Calculated properties

At the LDA level, Al2O4Zn spinel (remark: the highest of several) shows a LO phonon at Γ of 825 cm⁻¹.